Simulation summary

Compound  Symmetry  Case  Method  Remark  Result
YbGeBr4  P2/m  -  r2SCAN+rVV10  -  V_zz(Ge) -1.03 ×10²¹ V/m²; Ge-site field-gradient asymmetry parameter 0.82; modulus of the germanium nuclear quadrupole coupling e²Qq/h 4.89 MHz; highest Ge NQR frequency 0.769 MHz
La6IrZn5  Cmmm  -  r2SCAN meta-GGA  -  average Bader volume per La atom 24.4 Å^3; average Bader volume per Ir atom 31.8 Å^3; average Bader volume per Zn atom 26.3 Å^3
Ca4MgSe5  R-3m  (10-17) surface, terminated by half a plane of Se, with Ca, Se, Ca, Se and Mg beneath  r2SCAN+rVV10  -  surface energy per unit area 0.71 J m⁻²
Fm-3m Al(100) on P-3m1 La2O2Se(01-11)  -  -  r2SCAN+rVV10 with HSE06 band edges  this method failed a lab check: a barrier's change between two metals on one substrate  n-SBH 0.900 eV; p-SBH 2.36 eV
NaLi2PuCl6  R3  -  r2SCAN+U  -  energy above the convex hull 28 meV/atom; density 3.46 g cm⁻³
SrAg2SnSe2S2  C2  -  r2SCAN+rVV10 and r2SCAN  signs depend on the cell's orientation  piezoelectric charge coefficient d14 -10.1 pC/N; piezoelectric charge coefficient d16 7.3 pC/N; piezoelectric charge coefficient d21 0.6 pC/N; piezoelectric charge coefficient d22 -1.4 pC/N; piezoelectric charge coefficient d23 5.5 pC/N; piezoelectric charge coefficient d25 -39.2 pC/N
RbCeZnS3  Cmcm  -  HSE06 hybrid DFT  -  calculated min. direct gap 3.30 eV
CoGe2  Cmce  at 600 K  r2SCAN meta-GGA  -  frequency at which the normalised accumulated lattice thermal conductivity reaches 50% 73 cm^-1; frequency at which the normalised accumulated lattice thermal conductivity reaches 90% 175 cm^-1
TiVMn  Imma  -  r2SCAN meta-GGA  -  Curie temperature T_C 1070 K; MFA critical temperature T_c 1610 K
C14H10Cl2N4  C2/c  -  r2SCAN+rVV10  -  Bader partial charge averaged over C sites 0.17 e; Bader partial charge averaged over H sites 0.15 e; Bader partial charge averaged over N sites -0.85 e; Bader partial charge averaged over Cl sites -0.24 e
Ti2Pd9Bi  P4/mmm  -  r2SCAN meta-GGA  -  bulk modulus B 170 GPa
Sb2TeS5  Cmcm  -  r2SCAN+rVV10  -  energy above the convex hull 120 meV/atom; crystal binding energy relative to isolated atoms 3.01 eV per atom; density 3.69 g cm⁻³; DFT+SOC formation energy -0.069 eV per atom
Sc3S2  R-3m  -  HSE06 hybrid DFT  -  highest Sc on-site moment magnitude within atom-centered spheres 0.19 μ_B
SrBe(CN2)2  Pnma  -  r2SCAN+rVV10  -  net spin moment 0.00 μ_B/atom
Co2GaGe  P4/mmm  -  r2SCAN meta-GGA  -  nearest-neighbour bond length d(Co–Ga) 2.48 angstrom; nearest-neighbour bond length d(Co–Ge) 2.48 angstrom
UO2(H2AsO4)2·H2O  C2/c  electrons  r2SCAN + SOC  The electrons are so heavy that they may hop rather than move in bands, which the calculation assumes  Seebeck coefficient S at T = 900 K and doping concentration 1e+18 cm⁻³ -818 uV/K; Seebeck coefficient S at T = 900 K and doping concentration 1e+19 cm⁻³ -620 uV/K; Seebeck coefficient S at T = 900 K and doping concentration 1e+20 cm⁻³ -421 uV/K; Seebeck coefficient S at T = 900 K and doping concentration 1e+21 cm⁻³ -218 uV/K